Simulation summary

We ran r2SCAN on orthorhombic Nb$_2$Zn$_2$Al in Cmmm and found that its volume-normalized absorption cross section of a small nanosphere in water (400–700 nm) is 14 μm²/μm³ and its volume-normalized absorption cross section of a small nanosphere in water (700–1350 nm) is 4.8 μm²/μm³. We ran r2SCAN+rVV10 with HSE06 band edges on the F$_{\mathrm{S}}$ defect in trigonal MoSeS in P$\bar{3}$m1 and found that its luminescence band width at 300 K for capture of an electron by the defect with charge +1 is 0.26 eV. When orthorhombic La$_2$Fe$_3$Si$_5$ in Ibam is calculated with r2SCAN, the electron occupation of the 3p subshell per silicon atom is 2.9 and the E$_F$-referenced center of mass of the occupied Si 3p partial DOS is -3.62 eV. We ran r2SCAN on Hf3TaGa2 in Fmm2 and found that its zz component of the Ta electric-field-gradient tensor in its principal axis system is -9.66 ×10²¹ V/m², its EFG asymmetry (Ta) is 0.81, its magnitude of C$_Q$(Ta) is 741 MHz, its maximum tantalum nuclear quadrupole resonance (NQR) frequency is 147 MHz, its zz component of the Ga electric-field-gradient tensor in its principal axis system is 7.02 ×10²¹ V/m² and its EFG asymmetry (Ga) is 0.03. When the Zn$_{\mathrm{Pd}}$ defect (4-fold site) in orthorhombic La$_2$FePd$_3$As$_4$ in C222 (1/9 substitution) is calculated with PBEsol (remark: not the ground state), the electronic density of states near the Fermi level (within about 0.4 eV) is 0.573 states/eV per atom, the spin polarization near E$_F$ is -32.31 % and the largest local spin magnetic moment μ$_{spin}$ is 2.047 μ_B. We ran r2SCAN on B1 Co4 Tm1 in P6/mmm and found that its maximum ρλ over the transport axes is 16.6 ×10⁻¹⁶ Ω m² and its spin polarization of the current is 46 %. We ran r2SCAN on orthorhombic Mn$_7$S$_3$Te$_4$ in Imm2 (remark: not the ground state) and found that its frequency of the lowest Γ-point optical mode (negative values denote imaginary frequencies) is 28.68 cm^-1. When orthorhombic Sc$_8$FeSn$_2$ in Immm is calculated with r2SCAN, the d ln M/d ln V is 1.88 and the bulk modulus of elasticity is 68.1 GPa.